First-principles data

PS₃Tl₃ (space group R3m, No. 160)
functional: MS0
conventional cell volume (hexagonal axes): 572.0 Å³
number of formula units Z: 3

NaCl-type AlSb
functional: PBEsol
cell volume V: 185.0 Å³
number of atoms in the cell: 8

Br₆Se₃W (space group P-1, No. 2)
functional: r2SCAN+rVV10
volume of the conventional unit cell (20 atoms): 602.6 Å³

AlMo₂W (space group P4₂/mmc, No. 131)
functional: PBEsol
unit cell volume: 119.9 Å³
number of atoms in the cell: 8
volume per atom: 14.99 Å³